Formula & Symmetry & System & Method & Remark & Result & measured \\
\hline
Ba$_2$BiMnO$_6$ & Fm$\bar{3}$m & - & r2SCAN+U & - & occupation n_5p per Ba atom 5.9; normalized first moment of the occupied Ba 5p projected density of states about E$_F$ -11.39 eV; occupation n_6s per Bi atom 1.1; normalized first moment of the occupied Bi 6s projected density of states about E$_F$ -9.56 eV; occupation n_6p per Bi atom 1.2; normalized first moment of the occupied Bi 6p projected density of states about E$_F$ -5.28 eV & - \\
BaSrYNbO$_6$ & F$\bar{4}$3m & - & r2SCAN & - & unsigned quadrupole coupling constant (QCC) of O 1.06 MHz; highest nuclear quadrupole resonance frequency of oxygen 0.299 MHz & - \\
InNbO4 & F-43m & - & SCAN+rVV10 & - & ΔE$_f$ -2.28 eV atom⁻¹ & - \\
Mg$_2$Ge$_3$O$_8$ & C2/m & N$_{O}$ center, Wyckoff 4i, at 0.1 0 0.37 in direct coordinates & HSE06 & further charges may be stable & (-/0) level relative to the valence band maximum 2.33 eV; (-/0) level's depth below the conduction band minimum 2.98 eV & - \\
K3VO3S & P21/m & K vacancy, site 2e at 0.72 0.25 0.22 & r2SCAN with HSE06 band edges & further charges may be stable & PL FWHM (300 K, electron capture, initial charge 0) 0.53 eV & - \\
TiIrCoAl & F$\bar{4}$3m & - & HSE06 & - & lowest optical-branch frequency at the BZ center (negative for an imaginary mode) 188.1 cm-1 & - \\
SnTaTe2 & P-6m2 & - & r2SCAN+rVV10 & - & real permittivity ε′ at 633 nm 4.4; imaginary dielectric function ε$_2$(633 nm) 15 & - \\
a-Te-Ge (19 at.% Ge, balance Te) & - & - & r2SCAN+rVV10 & a learned potential made the glass & c$_v$ (harmonic, 100 K) 0.174 J g⁻¹ K⁻¹; c$_v$ (harmonic, 150 K) 0.193 J g⁻¹ K⁻¹; c$_v$ (harmonic, 200 K) 0.201 J g⁻¹ K⁻¹; c$_v$ (harmonic, 250 K) 0.205 J g⁻¹ K⁻¹; c$_v$ (harmonic, 300 K) 0.207 J g⁻¹ K⁻¹; c$_v$ (harmonic, 400 K) 0.210 J g⁻¹ K⁻¹ & - \\
Cu2GeO3 & Cc & - & r2SCAN & - & ΔE$_f$ -0.98 eV atom⁻¹ & - \\
a-Al$_2$HfO$_5$ & - & Ba$_{Al}$ center, ⟨…⟩ over sites & r2SCAN & the same calculation in HSE06 failed its lab check; a learned potential made the glass & (-/0) level relative to the valence band maximum 0.52 eV & - \\
Ca2BiHfO6 & R3 & - & r2SCAN & - & bulk modulus B 133 GPa & - \\
TiCu$_9$In$_2$ & R$\bar{3}$m & - & r2SCAN & - & ρλ along the worst axis 18.9 ×10⁻¹⁶ Ω m² & - \\
cubic NbC & - & -1% equibiaxial strain in (110) & r2SCAN & doubtful & bulk resistivity at room temperature 22.2 uOhm cm & unstrained NbC (cubic (A1), Fm-3m): resistivity 35 μΩ cm \\
Mg2Pd2In & P4/mbm & - & r2SCAN & metallic, and in good metals electrons carry most of the heat & Pugh's ratio B/G 3.18; longitudinal wave velocity 4.19 km/s; transverse speed of sound 1.97 km/s; average sound velocity 2.22 km/s; Debye temperature (Θ$_D$) 253 K; minimum lattice thermal conductivity 0.66 W/m-K & - \\
AgAuS & P2$_1$/m & +2% equibiaxial strain in (100) & vdW-DF-cx & - & theoretical minimum direct band gap 0.207 eV & - \\
Pd(111) on Al-ended Ta2AlC(0001) (211 MAX structure) & - & - & r2SCAN+rVV10 & this method failed its lab check & interface separation energy 4.98 J/m2; effective work of adhesion min(W$_{sep}$, 2γ_metal) 3.78 J/m2; wetting angle 0 degrees & - \\